Compound  Space group  Method  Calculated whole band gap of the insulating spin [eV]
Co₂Pd₂O₇  Fd3̄m  r2SCAN+U  2.16
rock salt AmN  -  r²SCAN  1.45
Sc₈SnSb₅  I4̄  r²SCAN  0.22
K₃CrS₄  Fmm2  r2SCAN+rVV10  2.02
Ac3Zn2MnO9  P-3m1  r2SCAN+U  2.00
Na₃Ba(O₂)₄  I4/mmm  r²SCAN  3.63
MgMnAlS4  Imma  r²SCAN  2.08